r²SCAN+rVV10 run on ZnAu2SnTe4 (I-42m) finished: calculated Eg = 0.00 eV
r²SCAN+D3(BJ)-ATM run on Mg2Ta2O7 (#227) finished: electron effective mass m* = 0.53 m_0
r2SCAN run on Mg14NbBi (#187) finished: mean atomic volume = 22.3 Å³ per atom
r2SCAN run on TiNi4Ga3 (#166) finished: net magnetic moment μ = 0.00 μB per atom